formula; space group; method; result
Zr2SrBa2O7; I4/mmm, tetragonal; r2SCAN; "hull distance 42 meV/atom; atomisation energy per atom 6.55 eV atom⁻¹; density 5.76 g/cm3"
PdK2Sb2; Cmcm, orthorhombic; r²SCAN+rVV10; "hull distance 0.0 meV/atom; atomisation energy per atom 2.95 eV atom⁻¹; density 4.44 g/cm3; formation energy per atom including spin-orbit coupling -0.569 eV atom⁻¹"
Ga2Ru; Fddd, orthorhombic; r2SCAN; "hull distance 0.0 meV/atom; atomisation energy per atom 4.43 eV atom⁻¹; density 9.51 g/cm3"
HfCrAgS4; P2/m, monoclinic; r2SCAN; "hull distance 24 meV/atom; atomisation energy per atom 4.68 eV atom⁻¹; density 5.43 g/cm3; formation energy per atom including spin-orbit coupling -1.173 eV atom⁻¹"